First-principles data

With RS-DDH, we obtain for weberite-type La3TaO7 (+0.5% uniaxial strain along [100]) a computed direct band gap of 5.678 eV. Experiment gives unstrained La3TaO7 (orthorhombic weberite, Cmcm) a band gap of 4.6 eV. Calculations on RbKNaTiOF5 in Imm2, orthorhombic with WC yield a computed direct band gap of 4.273 eV. With MN12-SX, we obtain for Mg2HgZn2Te5 in R3m, rhombohedral a computed direct band gap of 1.399 eV. With HSE06, we obtain for PdGeS2Se in C2/m, monoclinic a computed direct band gap of 2.274 eV.